First-principles data

With PBEsol, we obtain for ordered GaP0.5As0.5 (space group No. 166) a formation energy from the elements of -0.21 eV/atom. Calculations on C12H4N2Se2 (space group No. 2) with r2SCAN+D3(BJ) yield a formation energy from the elements of 0.27 eV/atom. Calculations on AlNi5Co (space group No. 107) with PBEsol yield a formation energy from the elements of -0.14 eV/atom. With r2SCAN0, we obtain for YMg16Si7O31F (space group R3m) a formation energy from the elements of -3.11 eV/atom. Calculations on BaRhO6Cl (space group P312) with r2SCAN (remark: doubtful: two programs disagree under PBEsol) yield a formation energy from the elements of -0.78 eV/atom. Calculations on Pb2Se3 (space group No. 166) with mBEEF (remark: doubtful: it includes the strain energy of another functional's geometry) yield a formation energy from the elements of -0.20 eV/atom. Calculations on Ga5CuSe8 (space group No. 111) with r2SCAN yield a formation energy from the elements of -0.67 eV/atom. With r2SCAN, we obtain for AgAu8Ge2 (space group C2/m) a formation energy from the elements of 0.07 eV/atom.